r²SCAN predicts that Ca2Ni3RhSb4 (space group P-4m2) has a plasma frequency of 3.91 eV, a rms Fermi velocity of 4.32 ×10⁵ m/s, a resistivity times mean free path of 15.1 ×10⁻¹⁶ Ω m², a lowest plasma frequency of 2.75 eV, a highest plasma frequency of 4.37 eV and a resistivity times mean free path along best axis of 12.0 ×10⁻¹⁶ Ω m².
r2SCAN+rVV10 predicts that ordered Hg0.75Cd0.25H (space group Immm, No. 71) has a plasma frequency of 3.53 eV, a rms Fermi velocity of 7.66 ×10⁵ m/s, a resistivity times mean free path of 37.6 ×10⁻¹⁶ Ω m², a lowest plasma frequency of 0.40 eV, a highest plasma frequency of 4.70 eV and a resistivity times mean free path along best axis of 21.8 ×10⁻¹⁶ Ω m².
r²SCAN gives MnRh2Cu (space group P4/mmm) a plasma frequency of 5.76 eV, a rms Fermi velocity of 3.91 ×10⁵ m/s, a resistivity times mean free path of 6.64 ×10⁻¹⁶ Ω m², a lowest plasma frequency of 5.07 eV, a highest plasma frequency of 6.08 eV and a resistivity times mean free path along best axis of 6.01 ×10⁻¹⁶ Ω m².
r²SCAN gives CaLaPdZn (space group F-43m, No. 216) a plasma frequency of 4.63 eV, a rms Fermi velocity of 5.32 ×10⁵ m/s and a resistivity times mean free path of 12.7 ×10⁻¹⁶ Ω m².
r2SCAN+U predicts that MnIrO4 (space group I41md, No. 109) has a plasma frequency of 1.75 eV, a rms Fermi velocity of 2.01 ×10⁵ m/s, a resistivity times mean free path of 36.1 ×10⁻¹⁶ Ω m², a lowest plasma frequency of 1.45 eV, a highest plasma frequency of 1.88 eV and a resistivity times mean free path along best axis of 31.5 ×10⁻¹⁶ Ω m².
r²SCAN predicts that Y3ZnGa3Ge2 (space group P-62m) has a plasma frequency of 2.87 eV, a rms Fermi velocity of 4.44 ×10⁵ m/s, a resistivity times mean free path of 28.8 ×10⁻¹⁶ Ω m², a lowest plasma frequency of 2.76 eV, a highest plasma frequency of 2.93 eV and a resistivity times mean free path along best axis of 28.3 ×10⁻¹⁶ Ω m².
r2SCAN+rVV10 gives Ba4Pt (space group P2/m, No. 10) a plasma frequency of 1.91 eV, a rms Fermi velocity of 3.89 ×10⁵ m/s, a resistivity times mean free path of 55.3 ×10⁻¹⁶ Ω m², a lowest plasma frequency of 1.55 eV, a highest plasma frequency of 2.25 eV and a resistivity times mean free path along best axis of 39.7 ×10⁻¹⁶ Ω m².
r²SCAN predicts that ZrPdIn (space group P-62m, No. 189) has a plasma frequency of 2.35 eV, a rms Fermi velocity of 3.03 ×10⁵ m/s, a resistivity times mean free path of 30.0 ×10⁻¹⁶ Ω m², a lowest plasma frequency of 0.87 eV, a highest plasma frequency of 3.87 eV and a resistivity times mean free path along best axis of 11.3 ×10⁻¹⁶ Ω m².